Simulation summary

[r2SCAN] Mo3Pd5 [Pmm2, No. 25]: shear modulus = 77 GPa, Young's modulus = 206 GPa
[r2SCAN+rVV10] SrAg2SnSe2S2 [C2, No. 5]: shear modulus = 14.6 GPa, Young's modulus = 39.3 GPa, Poisson ratio = 0.35, density = 5.36 g/cm³, hydrostatic bulk modulus = 39.9 GPa, universal anisotropy index = 0.77
[r2SCAN+rVV10] C6H4BO2Cl [C2/c, No. 15]: shear modulus = 4.5 GPa, Young's modulus = 12.0 GPa, Poisson ratio = 0.33, density = 1.67 g/cm³, hydrostatic bulk modulus = 11.0 GPa, universal anisotropy index = 10
[r2SCAN] Na4MoO5 [P-1]: shear modulus = 38.0 GPa, Young's modulus = 92.5 GPa, Poisson ratio = 0.22, density = 3.58 g/cm³, hydrostatic bulk modulus = 54.1 GPa, universal anisotropy index = 0.32
[r2SCAN+U] double perovskite Tb2NiMnO6: shear modulus = 92.3 GPa, Young's modulus = 239 GPa, Poisson ratio = 0.30, density = 8.03 g/cm³, hydrostatic bulk modulus = 196 GPa, universal anisotropy index = 0.18
[r2SCAN+rVV10] K3SbS3 (potassium thioantimonite) [P213, No. 198]: shear modulus = 11 GPa, Young's modulus = 27 GPa
[r2SCAN] Sc2VCo3 [P63/mmc, No. 194]: shear modulus = 57.3 GPa, Young's modulus = 150 GPa, Poisson ratio = 0.31, density = 6.38 g/cm³, hydrostatic bulk modulus = 129 GPa, universal anisotropy index = 1.1
[r2SCAN+rVV10] RbHg2Cd2As3 [Pmmm, No. 47]: shear modulus = 13 GPa, Young's modulus = 34 GPa
[r2SCAN] WCoRuIr [Pmmm, No. 47]: shear modulus = 185 GPa, Young's modulus = 462 GPa, Poisson ratio = 0.25, density = 16.6 g/cm³, hydrostatic bulk modulus = 301 GPa, universal anisotropy index = 0.43
[r2SCAN] GaZr6N4 [Cmcm]: shear modulus = 106 GPa, Young's modulus = 269 GPa
[r2SCAN] LaPd7Cu5 [Imm2, No. 44]: shear modulus = 51 GPa, Young's modulus = 137 GPa
[r2SCAN] WFe4Ir [F-43m]: shear modulus = 108 GPa, Young's modulus = 280 GPa, Poisson ratio = 0.30, density = 13.3 g/cm³, hydrostatic bulk modulus = 230 GPa, universal anisotropy index = 0.40
[r2SCAN] Ni5RuPt4 [P4/mmm]: shear modulus = 108 GPa, Young's modulus = 282 GPa, Poisson ratio = 0.31, density = 15.2 g/cm³, hydrostatic bulk modulus = 244 GPa, universal anisotropy index = 0.46
[r2SCAN] ordered Cs0.75Rb0.25O2 [I-42m, No. 121]: shear modulus = 3 GPa, Young's modulus = 8 GPa
[r2SCAN+rVV10] Mn2TiTe6 [C2/m, No. 12]: shear modulus = 12.9 GPa, Young's modulus = 33.6 GPa, Poisson ratio = 0.31, density = 6.20 g/cm³, hydrostatic bulk modulus = 27.4 GPa, universal anisotropy index = 1.8
[r2SCAN] LaYNi2Ge2 [P-3m1]: shear modulus = 36.1 GPa, Young's modulus = 96.3 GPa, Poisson ratio = 0.34, density = 6.83 g/cm³, hydrostatic bulk modulus = 93.4 GPa, universal anisotropy index = 0.50
[r2SCAN] Lu5Ge3 [P63/mcm, No. 193]: shear modulus = 65.0 GPa, Young's modulus = 155 GPa, Poisson ratio = 0.19, density = 9.97 g/cm³, hydrostatic bulk modulus = 82.2 GPa, universal anisotropy index = 0.10
[r2SCAN+rVV10] WMoTeSeS2 [P3m1, No. 156]: shear modulus = 36.5 GPa, Young's modulus = 89.2 GPa, Poisson ratio = 0.22, density = 7.46 g/cm³, hydrostatic bulk modulus = 40.4 GPa, universal anisotropy index = 4.2
[r2SCAN] Fe3B2 [P4/mbm]: shear modulus = 159 GPa, Young's modulus = 388 GPa
[r2SCAN] SrP8 [P-1]: shear modulus = 26 GPa, Young's modulus = 64 GPa
[r2SCAN+U] Y3MnO7 [C2221, No. 20]: shear modulus = 84.7 GPa, Young's modulus = 215 GPa, Poisson ratio = 0.27, density = 5.20 g/cm³, hydrostatic bulk modulus = 155 GPa, universal anisotropy index = 0.11
[r2SCAN+U] Ba3CaMo2O9 [C2, No. 5]: shear modulus = 71.9 GPa, Young's modulus = 179 GPa, Poisson ratio = 0.25, density = 6.02 g/cm³, hydrostatic bulk modulus = 118 GPa, universal anisotropy index = 0.08
[r2SCAN] Ir7Sn4B3 [P63/m, No. 176]: shear modulus = 84.7 GPa, Young's modulus = 225 GPa, Poisson ratio = 0.33, density = 14.5 g/cm³, hydrostatic bulk modulus = 214 GPa, universal anisotropy index = 0.95
[r2SCAN] TcSi23O44(BO3) [P1, No. 1]: shear modulus = 40 GPa, Young's modulus = 88 GPa